Formula & Space group & Case & Theory & Remark & Net moment [μB per atom] & expt. \\
\hline
Sc2Ru3Si & P63/mmc & - & r²SCAN & - & 0.30 & - \\
Rb$_{3}$Cu$_{2}$NiCl$_{9}$ & P$\bar{3}$m1, trigonal & - & r2SCAN+U & - & 0.00 & - \\
CrV$_{3}$(PO$_{4}$)$_{6}$ & R3, rhombohedral & - & r2SCAN+U & - & 0.09 & - \\
CrAu3 & Pm-3m & +2% biaxial strain in the (001) plane, other dimensions held & r²SCAN & - & 1.15 & - \\
RhCo$_{8}$(100) & I4/mmm, tetragonal & 3.7 Å thick & GGA-PBEsol & - & 1.69 & - \\
anatase HfO$_{2}$ & I4$_{1}$/amd, tetragonal & - & r²SCAN & - & 0.00 & - \\
BeThN$_{2}$ & I$\bar{4}$2d, tetragonal & - & r²SCAN & - & 0.00 & - \\
GdNi(SO$_{4}$)(OH)$_{3}$ & Pnma, orthorhombic & - & r2SCAN+U & - & 0.00 & - \\
Sr$_{2}$LaMn$_{2}$O$_{7}$ & I4mm, tetragonal & in the ferromagnetic phase & WC & - & 0.58 & - \\
YFe$_{2}$Al$_{2}$ & I4/mmm, tetragonal & in the ferromagnetic phase & HSE06 & doubtful: the cell isn't fully relaxed & 1.00 & - \\
Mo$_{2}$Ga & P$\bar{3}$m1, trigonal & - & r²SCAN & - & 0.00 & - \\
Li2LaPuO2Se2 & P4mm & - & r²SCAN & - & 0.62 & - \\
CoGa$_{3}$ & P4$_{2}$/mnm, tetragonal & - & vdW-DF2 & - & 0.00 & - \\
Sr2VO3 & P-3m1 & - & r²SCAN & not the ground state & 0.50 & - \\
VMnRh$_{4}$Ga$_{2}$ & P4/mmm, tetragonal & - & r²SCAN & - & 0.76 & - \\
CuGaSi$_{2}$ & Cmmm, orthorhombic & - & r²SCAN & - & 0.00 & - \\
Be$_{2}$Sn$_{2}$As$_{3}$P & C2, monoclinic & - & r²SCAN & - & 0.00 & - \\
CaEuReH$_{6}$ & F$\bar{4}$3m, cubic & - & r²SCAN & - & 0.67 & - \\
Ba$_{2}$YInTe$_{5}$ & Cmc2$_{1}$, orthorhombic & - & HSE06 & - & 0.00 & - \\
WTi$_{3}$N$_{4}$ & Pmm2, orthorhombic & - & HSE06 & - & 0.25 & - \\
SrLaAlTiO$_{6}$ & R3, rhombohedral & - & HSE06 & - & 0.00 & - \\
KZnAs & P6$_{3}$/mmc, hexagonal & - & r²SCAN & - & 0.00 & - \\
WFe$_{2}$B$_{4}$ & Immm, orthorhombic & - & r²SCAN & - & 0.00 & - \\
TlNiF$_{3}$ & Pm$\bar{3}$m, cubic & in the TlPdF$_{3}$ lattice & TM & - & 0.40 & unstrained TlNiF3 (6H, P63/mmc): saturation moment per atom 0.084 μB (77 K) \\
MnRhPtAl(110) & F$\bar{4}$3m, cubic & 6.4 Å thick & WC & - & 1.10 & - \\
V$_{4}$FeRh$_{4}$ & I4/mmm, tetragonal & - & r²SCAN & - & 0.08 & - \\
cubic RbGeI$_{3}$ & - & - & r²SCAN & - & 0.00 & - \\
Fe$_{2}$PtAu$_{3}$Ir$_{2}$ & Pmmm, orthorhombic & (010) in-plane biaxial strain of +1.6%, no out-of-plane cell relaxation & r²SCAN & - & 1.14 & - \\
K$_{2}$EuSi$_{4}$O$_{10}$F & P2$_{1}$/m, monoclinic & - & r²SCAN & - & 0.33 & - \\
CaPr$_{2}$ & P6$_{3}$/mmc, hexagonal & - & r²SCAN & 4f moments left out & 0.05 & - \\
Mg$_{2}$GaSbN$_{4}$ & Pc, monoclinic & - & r²SCAN & - & 0.00 & - \\
Sc$_{2}$Al$_{4}$C$_{5}$ & R$\bar{3}$m, rhombohedral & - & r²SCAN & the magnetic order is undecided & 0.04 & - \\